Calculated properties

Formula, Space group, Functional, Energy above the convex hull [meV atom⁻¹], Crystal binding energy relative to isolated atoms [eV/atom], Electronic DOS g(EF) [per eV per atom], Unrenormalised electronic heat capacity coefficient [mJ/(mol K²)], D_calc [g/cm³]
Y2Rh2Al, C2/c, r2SCAN meta-GGA, 11, 5.47, 0.50, 5.90, 6.76